formula & space group & system & method & theoretical Kane energy of the transition across the least direct gap [eV] \\
\hline
MgGa(CN$_2$)$_2$(OH) & P1, triclinic & gap: HSE06, wavelength: 589, thickness: 500 & r²SCAN & 0.00 \\